Computed values

harmonic phonons (r²SCAN+U, with PBEsol+U's Born charges) gives NiMn4O5 (I4/m, tetragonal) (element: O) a r2SCAN+U top-to-bottom frequency ratio of the first phonon gap (1 if gapless) of 1, a zero-point vibrational energy (ZPVE) calculated with r2SCAN+U of 51.6 meV per atom, a phonon entropy at 298 K calculated with r²SCAN+U of 222 J/(mol K), a phonon heat capacity at 298 K in the harmonic approximation (r2SCAN+U) of 212 J/(mol K), a normalized first moment of the O-projected phonon density of states (r2SCAN+U) of 361 cm^-1 and a ⟨F⟩_O (r2SCAN+U) of 131 N/m. a learned potential, quasi-harmonic to first order, at constant pressure, without any electrons' part, on a structure that the potential relaxed and DFT didn't predicts that La4Mo6O19 (I23, cubic) has a molar heat capacity Cp at 300 K using a machine-learning force field of 568 J/(mol K). r2SCAN meta-GGA gives Hf6SnC (R-3, rhombohedral) an E_above_hull of 76 meV per atom, a cohesive energy Ec of 6.50 eV atom⁻¹, a D(EF) of 0.61 per eV per atom, a bare Sommerfeld coefficient of 11.52 mJ/(mol K²), a density of 12.42 g/cm3 and a DFT+SOC formation energy of -0.375 eV atom⁻¹. r2SCAN meta-GGA predicts that Y2Co3Ga (P6_3/mmc, hexagonal) has an E_above_hull of 70 meV per atom, a cohesive energy Ec of 4.48 eV atom⁻¹, a D(EF) of 0.47 per eV per atom, a bare Sommerfeld coefficient of 6.60 mJ/(mol K²) and a density of 7.08 g/cm3.